{"compound": "CaZn2In", "space_group": "Fm-3m", "method": "rSCAN", "unit cell volume (16 atoms) [Å³]": 324.1}
{"compound": "hexagonal NScTi", "space_group": "P6̄m2", "method": "r2SCAN-L", "unit cell volume [Å³]": 83.34, "number of atoms in the cell": 6}
{"compound": "tetragonal Al₂CaHfO₆", "space_group": "P4/mmm", "method": "MACE-MPA-0+D3(BJ) (machine-learned potential)", "unit cell volume [Å³]": 97.68, "number of formula units Z": 1, "volume per atom [Å³]": 9.768}
{"compound": "monoclinic Ge₂Pt₂SeTe", "space_group": "P2₁", "method": "HSE", "unit cell volume [Å³]": 232.9, "number of atoms in the cell": 12, "volume per atom [Å³]": 19.40}
{"compound": "monoclinic Ga₄IrNiSr₂", "space_group": "Pm", "method": "r²SCAN", "unit cell volume (8 atoms) [Å³]": 166.3}
{"compound": "orthorhombic CdCu₄MgO₆", "space_group": "Pmm2", "method": "r²SCAN", "unit cell volume [Å³]": 129.2, "number of formula units Z": 1}
{"compound": "spinel CdAl2O4", "space_group": "Fd-3m", "method": "GGA-PBEsol", "unit cell volume (Z = 8) [Å³]": 588.4}
{"compound": "tetragonal Al₂MnTe₄", "space_group": "I4̄2m", "method": "r2SCAN+rVV10", "unit cell volume (Z = 2) [Å³]": 436.9, "volume per atom [Å³]": 31.20}